Simulation summary

compound	symmetry	case	theory	net magnetization [μ_B/atom]
Fe5Ni6Pd	Cmmm	-	DFT (r2SCAN)	1.61
copper mercury gallium sulfide CuHg2GaS4	I-4	-	DFT (r2SCAN)	0.00
Cs2Mg2RhSb3O12	P-4	-	DFT (PBEsol)	0.00
rubidium cobalt iron chloride RbCoFe2Cl8	P-1	-	r2SCAN+U+rVV10	0.50
Eu-Au-Ga-Al compound EuAu2GaAl	P4/nmm	-	DFT (r2SCAN)	0.00
La8FePd2	C2/m	-	DFT (r2SCAN)	0.00
titanium nickel nitride Ti5NiN	P4/mmm	-	DFT (r2SCAN)	0.00
cobalt nickel indium carbide Co2NiInC	P4/mmm	-	DFT (r2SCAN)	0.00
potassium uranium selenide KU2Se6	Immm	-	r2SCAN+rVV10	0.46
CaNi3O6	Cmmm	-	DFT (r2SCAN)	0.00
V-Mn-In compound V3Mn8In	P3m1	-	DFT (r2SCAN)	0.00
NiV2O6	Cmmm	on the lattice of NiTa2O6	DFT (r2SCAN)	0.22
Mn-Fe-Pt compound MnFe4Pt3	Pm	-1% isotropic strain within the (001) plane	hybrid DFT (HSE06)	0.00
Cr-Sn compound CrSn2	P6_222	-0.75% isotropic strain within the (0001) plane	r2SCAN+SOC	1.02
MnPtPd2	P4/mmm	-	optB88-vdW	1.05
Mn-Co-Pd compound Mn2CoPd6	Fmmm	-	DFT (PBEsol)	1.20
barium silver tantalum oxide Ba2AgTaO6	Fm-3m	-	DFT (r2SCAN)	0.00
magnesium niobium nitride Mg2NbN3	C2/c	-	MS2	0.00
K2Fe2O3	P21/c	-	r2SCAN+U	0.00
Ba2CaBi2CuF14	C2/c	-	r2SCAN+U	0.05
rubidium thallium technetium chloride RbTlTcCl6	P-31c	-	r2SCAN+rVV10	0.00
Cu6Zn3Ga	P21/m	-	DFT (r2SCAN)	0.00
V2O2BrCl	Pmm2	-	r2SCAN+U+rVV10	0.00
VSn3Se8	P-3m1	-	r2SCAN+D3(BJ)	0.12